YScSn2 (Pm) / r2SCAN+SOC / unit-cell volume: 102.9 Å³ / number of formula units Z: 1
Cu2Pd2Pt2FeCr (#21) / HSE06 hybrid DFT (remark: not the ground state) / cell volume V: 224.5 Å³ / number of atoms in the cell: 16 / volume per atom: 14.03 Å³